First-principles data

ordered In₀.₅Al₀.₂₅Ga₀.₂₅Te in P1 was studied in PBEsol, where its lowest optical phonon at the zone centre (negative if imaginary) equals 19.59 cm⁻¹.